Simulation summary

compound; symmetry; functional; result
Y4SnBi2; I-42d; DFT (r2SCAN); mean spins with what they induce (Y) 0.50 μB
HgNi2F6; P-31m; r2SCAN+U; mean spins with what they induce (Ni) 2 μB
Ba2MnSbO6; Fm-3m; DFT (r2SCAN); mean spins with what they induce (Mn) 3.99 μB
NbCoIrZn; F-43m; DFT (r2SCAN); mean spins with what they induce (Co) 1.29 μB
MgMnAu2O6; C2/c; r2SCAN+U; mean spins with what they induce (Mn) 3 μB
alpha-gadolinium metaborate; -; DFT (r2SCAN); mean spins with what they induce (Gd) 7 μB
K2CoCl2F2; C2/m; r2SCAN+U; mean spins with what they induce (Co) 3 μB
NbFeP2; Pnma; DFT (r2SCAN); mean spins with what they induce (Fe) 1.82 μB
NiRuIr4; Pmmm; DFT (r2SCAN); mean spins with what they induce (Ni) 0.41 μB
Li2Cr(CO3)(PO4); P21; r2SCAN+U; mean spins with what they induce (Cr) 3 μB
manganese tetrafluoride; I41md; r2SCAN+U; mean spins with what they induce (Mn) 3 μB
NiGaBO4; Cmcm; r2SCAN+U; mean spins with what they induce (Ni) 2 μB
PdTcF6; R-3; DFT (r2SCAN); "mean spins with what they induce (Pd) 2 μB; mean spins with what they induce (Tc) 3 μB"
Zn2MnSbO6; P1; r2SCAN+U; mean spins with what they induce (Mn) 4 μB
Ni2VSe4; P-42m; DFT (r2SCAN); mean spins with what they induce (Ni) 1.39 μB
VCrIr2; P4/mmm; DFT (r2SCAN); mean spins with what they induce (Cr) 2.12 μB
manganese(II) tetrafluoroborate; C2/m; r2SCAN+U+rVV10; mean spins with what they induce (Mn) 5 μB
SrZrRuO6; P-31c; DFT (r2SCAN); mean spins with what they induce (Ru) 1.98 μB